We ran r²SCAN on YCd4O(BO3)3 (Cm) and found that its nearest neighbours (B–O) is 1.37 Å, its nearest neighbours (Y–O) is 2.22 Å and its nearest neighbours (Cd–O) is 2.27 Å.
When Mg6RhAu3 (P21/m) is calculated with r²SCAN, the nearest neighbours (Mg–Rh) is 2.66 Å, the nearest neighbours (Mg–Au) is 2.69 Å and the nearest neighbours (Mg–Mg) is 2.89 Å.
When intermetallic Sr2Pd2In (Fdd2) is calculated with r²SCAN, the nearest neighbours (Pd–In) is 2.70 Å and the nearest neighbours (Sr–Pd) is 3.22 Å.
We ran r²SCAN on intermetallic HfNbMo4 (Cmmm) and found that its nearest neighbours (Mo–Mo) is 2.69 Å, its nearest neighbours (Hf–Mo) is 2.84 Å and its nearest neighbours (Nb–Mo) is 2.84 Å.
We ran r²SCAN on the neodymium ruthenium phosphide NdRu2P2 (I4/mmm) and found that its nearest neighbours (Ru–P) is 2.32 Å and its nearest neighbours (Nd–P) is 3.19 Å.
We ran r²SCAN+rVV10 on the thallium mercury uranium selenide Tl3Hg2USe6 (C2/m) and found that its nearest neighbours (Hg–Se) is 2.53 Å, its nearest neighbours (U–Se) is 2.68 Å and its nearest neighbours (Tl–Se) is 3.10 Å.
We ran r²SCAN on intermetallic FeNi12Ga3 (P4/mmm) and found that its nearest neighbours (Fe–Ni) is 2.47 Å, its nearest neighbours (Ni–Ni) is 2.47 Å and its nearest neighbours (Ni–Ga) is 2.50 Å.
When AsCuSe2 (Pnma) is calculated with r²SCAN+rVV10, the nearest neighbours (Cu–Se) is 2.37 Å and the nearest neighbours (As–Se) is 2.40 Å.
We ran r²SCAN on intermetallic Ti3Mn4Al (P4/mmm) and found that its nearest neighbours (Ti–Mn) is 2.63 Å and its nearest neighbours (Mn–Al) is 2.66 Å.
When intermetallic MnPt6Cu5 (Cmmm) is calculated with r²SCAN, the nearest neighbours (Pt–Cu) is 2.63 Å and the nearest neighbours (Mn–Pt) is 2.65 Å.
We ran r²SCAN+rVV10 on the barium rhodium antimonide BaRh2Sb (R-3m) and found that its nearest neighbours (Rh–Sb) is 2.64 Å and its nearest neighbours (Ba–Rh) is 3.24 Å.
We ran r²SCAN on Ti6PdSe2 (P-62m) and found that its nearest neighbours (Ti–Pd) is 2.51 Å and its nearest neighbours (Ti–Se) is 2.61 Å.
We ran r²SCAN on InN2SbTi4 (P-6m2) and found that its nearest neighbours (Ti–N) is 2.10 Å, its nearest neighbours (Ti–Sb) is 2.84 Å and its nearest neighbours (Ti–In) is 3.00 Å.
When In2Sn3S7 (P21/m) is calculated with r²SCAN, the nearest neighbours (Sn–S) is 2.55 Å and the nearest neighbours (In–S) is 2.56 Å.
We ran r²SCAN on LaPu2O6 (Immm) and found that its nearest neighbours (Pu–O) is 2.28 Å and its nearest neighbours (La–O) is 2.45 Å.
When the scandium hafnium cobalt germanide ScHf2Co4Ge4 (Immm) is calculated with r²SCAN, the nearest neighbours (Co–Ge) is 2.37 Å, the nearest neighbours (Hf–Ge) is 2.76 Å and the nearest neighbours (Sc–Ge) is 2.76 Å.
When C12H10CdCl2N2O6 (P21/c) is calculated with r²SCAN+rVV10, the nearest neighbours (Cd–O) is 2.29 Å.
When the vanadium manganese silicide V2MnSi (Ama2) is calculated with r²SCAN, the nearest neighbours (V–Mn) is 2.28 Å, the nearest neighbours (V–V) is 2.28 Å and the nearest neighbours (Mn–Si) is 2.55 Å.
When ordered ScRhGa0.5Al1.5 (Cm) is calculated with r²SCAN, the nearest neighbours (Rh–Al) is 2.49 Å, the nearest neighbours (Rh–Ga) is 2.54 Å and the nearest neighbours (Sc–Rh) is 2.64 Å.
When Eu3Bi4S9 (Pnma) is calculated with r²SCAN+rVV10, the nearest neighbours (Bi–S) is 2.52 Å and the nearest neighbours (Eu–S) is 3.00 Å.
We ran r²SCAN on intermetallic Ti2WRh9 (R3m) and found that its nearest neighbours (Ti–Rh) is 2.66 Å, its nearest neighbours (W–Rh) is 2.66 Å and its nearest neighbours (Rh–Rh) is 2.68 Å.
We ran r²SCAN on intermetallic GdNiGa4 (Cmcm) and found that its nearest neighbours (Ni–Ga) is 2.31 Å, its nearest neighbours (Ga–Ga) is 2.58 Å and its nearest neighbours (Gd–Ga) is 2.90 Å.
When CsSSiTe2Tl (C2/m) is calculated with r²SCAN+rVV10, the nearest neighbours (Si–S) is 2.19 Å, the nearest neighbours (Si–Te) is 2.46 Å, the nearest neighbours (Tl–Te) is 3.16 Å and the nearest neighbours (Cs–S) is 3.59 Å.
We ran r²SCAN+rVV10 on the cesium indium plutonium selenide CsInPuSe3 (P21/m) and found that its nearest neighbours (In–Se) is 2.66 Å, its nearest neighbours (Pu–Se) is 2.86 Å and its nearest neighbours (Cs–Se) is 3.59 Å.